Simulation summary

compound, space group, system, theory, remark, result
monolayer HfSe₂ in contact with TaS₂, -, -, r2SCAN+rVV10, -, unrelaxed W_sep 0.267 J/m2; out-of-plane spacing between the 2D layer and the electrode 3.328 angstrom; WF of the contact 6.121 eV; change in vacuum level upon adsorption of the 2D material -0.245 eV
calcite-type indium orthoborate, -, "O vacancy (V_O), in the growth that favours it most", r2SCAN with HSE06 band edges, -, ΔH_f (E_F = E_VBM + E_g/2) 1.58 eV
Pr1 S6 Sc3, P2₁/m, -, r2SCAN, -, b-axis electron effective mass 0.46 m_e; conduction-band effective mass at 4° from [101] 1.0 m_e; conduction-band effective mass at 3° from [10−1] 1.6 m_e
La2Al3Sn, Pmm2, -, r2SCAN, -, "minimum plasma energy ħω_p over all directions 2.88 eV; largest principal value of the plasma frequency tensor 3.62 eV; ω_p,a 2.88 eV; plasma frequency along the b axis 3.62 eV; Drude plasma frequency for E ∥ c 3.38 eV; root mean square Fermi velocity 5.20 10⁵ m/s"
Ag2 Ba1 Cl6 Rb2, C2/m, -, r2SCAN+rVV10, -, principal component of the electric field gradient at the rubidium site 0.63 ×10²¹ V/m²; η of the EFG at Rb 0.55; magnitude of e²qQ/h at the Rb site 2.02 MHz; highest Rb NQR frequency 1.06 MHz; principal component of the electric field gradient at the silver site 12.5 ×10²¹ V/m²; η of the EFG at Ag 0.68
Cu2 Mo1 O5, P-1, -, r2SCAN+U, the magnetic order is undecided, largest local moment 0.69 μB; J_s 0.24 T; energy change from FM to the most stable non-FM ordering 0.0 meV per magnetic atom
Ge1 Mo1 O4, I4₁md, -, r2SCAN+U, -, depth of the opposite-spin VBM below the overall VBM 1.41 eV; spin splitting between the conduction band edges 1.29 eV
WCu5, Amm2, -4.5% biaxial strain in the (100) plane, AM05, -, density of states within about 0.2 eV of the Fermi energy 0.506 states/eV per atom
Au2 Ni2 Se5, P2/m, -, r2SCAN+rVV10, -, largest local moment 0.35 μB; J_s 0.00 T; absolute spin polarisation at the Fermi level 0.00 %; energy change from FM to the most stable non-FM ordering -5 meV per magnetic atom
Ga3 Pt10 Zn7, Pmm2, (001) surface plane, r2SCAN, -, surface formation energy 1.4 J/m2
Ba1 O4 Sn3, P-62c, carriers: holes, "PBEsol, with the gap widened to HSE06's", -, high-frequency dielectric constant with the band gap corrected to the HSE06 value 5.4; static dielectric constant with the band gap corrected to the HSE06 value 14.1
"P6/mmm YSi₂(11-20) on Fm-3m Cu(110), fit 4", -, -, r2SCAN+rVV10, -, interfacial work of separation 2.49 J/m2; shortest distance across the interface 2.24 angstrom; Φ(YSi₂) − Φ(Cu) -0.838 eV